DFT results

| Compound | Symmetry | Functional | Result |
|---|---|---|---|
| tetragonal LaAgAuGa2 | P4/nmm | DFT-r2SCAN | unit-cell volume 210.4 Å³; number of formula units Z 2; volume per atom 21.04 Å³ |
| AgNi2BiO4 | C2/m | PBE+U | unit cell volume (32 atoms) 494.1 Å³; volume per atom 15.44 Å³ |
| triclinic Cu7B6Se6 | P-1 | DFT-r2SCAN | volume of the unit cell (38 atoms) 570.4 Å³ |
| hexagonal FeIrAs | P-62m | SevenNet-0 (machine-learned potential) | conventional cell volume 132.1 Å³; number of atoms in the cell 9 |
| trigonal Ba2Al2Se5 | P-3m1 | vdW-DF3-opt1 | volume of the unit cell (Z = 1) 270.9 Å³ |
| tetragonal NiIr | I4_1/amd | DFT-r2SCAN | unit cell volume 99.04 Å³; number of formula units Z 4 |
| trigonal Tl5Be3F11 | P3m1 | r2SCAN+rVV10 | volume of the conventional unit cell (Z = 1) 317.3 Å³; volume per atom 16.70 Å³ |
| AlW6 | Fmmm | PET-OMAD-S (machine-learned potential) | unit cell volume (Z = 4) 435.0 Å³ |
| hexagonal ScZn2 | P-62m | DFT-PBEsol | conventional cell volume (Z = 3) 149.2 Å³; volume per atom 16.58 Å³ |
| Ag2CoSnS4 | I-42m | DFT-r2SCAN | volume of the conventional unit cell (16 atoms) 359.7 Å³ |
| tetragonal Eu3Bi2S4F4 | I4/mmm | r2SCAN+rVV10 | unit-cell volume 523.9 Å³; number of formula units Z 2; volume per atom 20.15 Å³ |
| rhombohedral ZnPbF6 | R-3 | MACE-MPA-0 (machine-learned potential) | volume of the unit cell (hexagonal axes, Z = 3) 371.8 Å³ |